TlRbH<sub>2</sub> (space group P4/mmm); PBEsol; cell volume: 77.85 Å³; number of formula units Z: 1; volume per atom: 19.46 Å³
CdO (space group Pm-3n); LDA; conventional cell volume: 232.6 Å³; number of formula units Z: 6
MnFePd3Ni3 (space group P4mm); MACE-MPA-0 (machine-learned potential); cell volume V: 106.1 Å³; number of formula units Z: 1; volume per atom: 13.27 Å³
YMgInCl<sub>6</sub> (space group P-31c); r2SCAN+rVV10; unit cell volume (18 atoms): 521.8 Å³